Simulation summary

We ran AFQMC on cohesion (against r²SCAN+rVV10) on GeSe (Cmcm) and found that its AFQMC correction to E_coh is -0.14 eV atom⁻¹.